Calculated properties

r²SCAN gives Ga2SiS (I-42d) a highest polar longitudinal frequency of 418 cm-1.
AMSET (on r²SCAN's bands) predicts that Ag3KSeTe (P-1, No. 2) (wavelength: 780, thickness: 2000, diameter: 20, bias: 3, gap: HSE06, bands: semilocal, electron mobility: 600) (remark: with an input set by hand) has a mobility of holes in the photodiode of 12.7 cm²/(V s).
LDA predicts that kesterite Ag2SnTe4Zn ((001) plane strained biaxially by +0.75%) has an energy relative to the unstrained cell of 0.522 meV/atom and a mean in-plane stress, positive in tension of 0.370 GPa.
r²SCAN+rVV10 gives C12H10Cl2N6S2Zn (C2/c) a hole mass (along b) of 1.5 m_e, a hole mass (at 13° from c) of 18 m_e and a hole mass (at 13° from the normal to the bc plane) of 37 m_e.